First-principles data

Q: What does r²SCAN+rVV10 give for Nd12C6I17 in C2/c, #15 (remark: 4f levels left out)?
A: The energy above hull is 0.0 meV/atom and the density is 5.63 g/cm³.

Task: estimate the r2SCAN result for recoil-free γ-ray resonance absorption by iridium-193 in Sc5IrAu4 intermetallic in P4/mmm, #123.
Answer: isomer shift against Ir metal (Ir) 1.37 mm/s

Task: estimate the r2SCAN result for MnNiCu2 in I-4m2.
Answer: permittivity at 633 nm (ε1) -2.7 and permittivity at 633 nm (ε2) 18

Task: estimate the r2SCAN result for the calcium aluminum silicide Ca2AlSi3 in Imm2, #44.
Answer: shear modulus 37 GPa and Young's modulus 93 GPa

Task: estimate the r2SCAN result for TiPd7 in I4/mmm.
Answer: lowest optical phonon at the zone centre (negative if imaginary) 104.0 cm⁻¹

Task: estimate the r2SCAN result for Y5Mg4Ga intermetallic in P4/mmm, #123.
Answer: states at the Fermi level per eV per atom of its element (Y 4d) 1.05, states at the Fermi level per eV per atom of its element (Ga 4s) 0.018 and states at the Fermi level per eV per atom of its element (Ga 4p) 0.31

Q: What does r²SCAN+rVV10 give for EuCdBi2 intermetallic in I4/mmm, #139?
A: The plasma frequency is 2.81 eV, the rms Fermi velocity is 4.01 ×10⁵ m/s, the resistivity times mean free path is 33.0 ×10⁻¹⁶ Ω m², the lowest plasma frequency is 0.97 eV, the highest plasma frequency is 3.37 eV and the resistivity times mean free path along best axis is 24.6 ×10⁻¹⁶ Ω m².

Task: estimate the rev-vdW-DF2 result for TiHf2Se5S in Cm, #8 (remark: doubtful: it includes the strain energy of another functional's geometry).
Answer: energy of mixing from Hf2TiS6 and Hf2TiSe6 in the C2/m structure 4.741 meV/atom

Task: estimate the r2SCAN result for the strontium zinc osmium oxide SrZnOsO5 in P-1, #2.
Answer: states at the Fermi level per eV per atom of its element (Sr 4d) 0.039, states at the Fermi level per eV per atom of its element (Zn 3d) 0.032, states at the Fermi level per eV per atom of its element (Os 5d) 0.95 and states at the Fermi level per eV per atom of its element (O 2p) 0.20

Q: What does HSE06 give for Ag2IrBr4F2 in C2/m?
A: The sizes of the largest moments within atomic spheres (Ir) is 0.48 μB.

Q: What does PET-MAD-S 1.6 (machine-learned potential) give for CaPd2Zn2 intermetallic in I4/mmm, #139?
A: The lowest optical phonon at the zone centre (negative if imaginary) is 83.98 cm⁻¹.

Task: estimate the r2SCAN result for MgNi4P2 in P42/mnm.
Answer: bulk modulus 175 GPa

Task: estimate the r2SCAN result for the samarium oxide Sm2O3 in P-3m1, #164 (at T = 300 K).
Answer: frequency below which heat is carried in 100 nm grains (50%) 91 cm-1 and frequency below which heat is carried in 100 nm grains (90%) 357 cm-1

Q: What does r2SCAN give for Ti2CrCoPt2Al2 in P-4m2 (remark: metallic, and in good metals electrons carry most of the heat)?
A: The bulk over shear modulus is 1.95, the longitudinal sound speed is 5.71 km/s, the transverse sound speed is 3.15 km/s, the mean sound speed is 3.51 km/s, the Debye temperature is 434 K and the minimum lattice thermal conductivity is 1.2 W/(m K).

Q: What does r2SCAN give for α-TbB3O6 (remark: 4f levels left out)?
A: The energy above hull is 25 meV/atom and the density is 4.97 g/cm³.

Q: What does r²SCAN+rVV10 give for TaNiTe2 in P21/c?
A: The electrons per atom (filled shells, Te 5p) is 4.2 and the band centre from the Fermi level (filled shells, Te 5p) is -3.77 eV.

Task: estimate the r2SCAN result for LaY2Ag2Al7 intermetallic in R-3m, #166.
Answer: wavelength (dip in reflectance) 400 nm and reflectance (dip in reflectance) 54 %

Q: What does HSE06 + spin-orbit coupling give for n-type carriers in indium aluminum antimonide In7AlSb8 in F-43m, #216?
A: The highest power factor over relaxation time (with a coefficient of at least 100 microvolt per K, 600 K) is 1.8 ×10¹⁰ W/(m K² s).

Measurements on CrB2 (AlB2 type, P6/mmm) find a density of 5.16 g/cm³ (X-ray density).
Q: What does PBEsol give for CrB2 in R-3m?
A: The density is 5.32 g/cm³, the energy above competing phases is -4 meV/atom and the states at Fermi level is 0.40 per eV per atom.

Q: What does r2SCAN give for Ce2PdS4 in Fdd2?
A: The distance to the next valence band of its spin is 0.35 eV.

Q: What does r²SCAN with HSE06's shift give for amorphous germanium-antimony-tellurium (50 at.% Ge, 12 at.% Sb and 38 at.% Te) (remark: a learned potential made the glass; this method failed a lab check: Tauc gap, between like materials)?
A: The theoretical Tauc gap is 0.410 eV.

Q: What does HSE06 give for Pt3GeSi2 in P21/m?
A: The theoretical band gap is 0.00 eV.

Task: estimate the HSE06 result for the F_O-Si_Ge associate in tetragonal GeO2 (remark: shallow levels aren't counted).
Answer: only stable charge 1 e

Task: estimate the r²SCAN+rVV10 result for amorphous Y-Al-Hf-O (cation ratio Y:Al:Hf = 72:15:13) (remark: a learned potential made the glass).
Answer: mean Born charge (Al) 2.76 e, mean Born charge (Hf) 4.67 e, mean Born charge (O) -2.35 e and mean Born charge (Y) 3.72 e